Calculated properties

According to WC, SiO2 (P1, No. 1) has a unit cell volume (12 atoms) of 204.1 Å³.
At the rev-vdW-DF2 level, Zn2PtCl8 (P-3) shows a unit cell volume (11 atoms) of 273.0 Å³.
According to r2SCAN, CaNi2Pt3 (P6/mmm, No. 191) has a unit cell volume of 98.34 Å³, a number of formula units Z of 1 and a volume per atom of 16.39 Å³.
At the r2SCAN+U level, Sr2Co2O5 (Cmcm, No. 63) shows a unit cell volume (Z = 4) of 468.4 Å³.
According to PET-OMat-S+D3(BJ) (machine-learned potential), TiSiC2 (P63mc) has a unit cell volume (8 atoms) of 92.91 Å³ and a volume per atom of 11.61 Å³.
At the HSE06 level, NaSr2LaTi4O12 (P-42m, No. 111) shows a unit cell volume of 232.6 Å³ and a number of atoms in the cell of 20.
At the PBE level, AgBiCrMoO8 (I-4, No. 82) shows a unit cell volume of 323.3 Å³, a number of formula units Z of 2 and a volume per atom of 13.47 Å³.
At the r2SCAN level, FeAg7O2 (R-3m) shows a unit cell volume (hexagonal axes) of 459.9 Å³ and a number of formula units Z of 3.
At the HSE03 level, V5Pd (Cmmm, No. 65) shows a unit cell volume of 159.3 Å³ and a number of atoms in the cell of 12.
According to r2SCAN, 3R beta-CuSCN (R3m, No. 160) has a unit cell volume (hexagonal axes, 12 atoms) of 203.5 Å³.
At the WC level, MgLi2SnTe4 (I-4, No. 82) shows a unit cell volume of 525.2 Å³ and a number of atoms in the cell of 16.
According to PET-OMat-S (machine-learned potential), MgCd2Te3 (Cc, No. 9) has a unit cell volume of 857.0 Å³ and a number of atoms in the cell of 24.